formula; symmetry; functional; result
trigonal KTi6S8; P-3; DFT-r2SCAN; "minimum Ti–S interatomic distance 2.44 Å; minimum K–S interatomic distance 3.28 Å"
tetragonal Sr3TiRuO7; I4mm; DFT-r2SCAN; "minimum Ru–O interatomic distance 1.95 Å; minimum Ti–O interatomic distance 1.95 Å; minimum Sr–O interatomic distance 2.44 Å"
B11 ZrAg; P4/nmm; DFT-r2SCAN; "minimum Ag–Ag interatomic distance 2.88 Å; minimum Zr–Ag interatomic distance 2.94 Å"
orthorhombic Ag4(SeO4)I2; Pna21; DFT-r2SCAN; "minimum Se–O interatomic distance 1.65 Å; minimum Ag–O interatomic distance 2.33 Å; minimum Ag–I interatomic distance 2.87 Å"
monoclinic Sr2MgIn2; C2/m; DFT-r2SCAN; "minimum Mg–In interatomic distance 2.94 Å; minimum In–In interatomic distance 2.97 Å; minimum Sr–In interatomic distance 3.51 Å"
orthorhombic Ba2PdZrSe5; Cmc21; r2SCAN+rVV10; "minimum Pd–Se interatomic distance 2.48 Å; minimum Zr–Se interatomic distance 2.68 Å; minimum Ba–Se interatomic distance 3.18 Å"
monoclinic MnAs4S7; C2/m; r2SCAN+rVV10; "minimum As–S interatomic distance 2.28 Å; minimum Mn–S interatomic distance 2.49 Å"
rhombohedral PaPu6O12; R-3; r2SCAN+U; "minimum Pa–O interatomic distance 2.19 Å; minimum Pu–O interatomic distance 2.30 Å"